First-principles data

Q: What does HISS give for YSeO3F in P2_1/m, monoclinic?
A: The calculated smallest direct gap is 6.374 eV.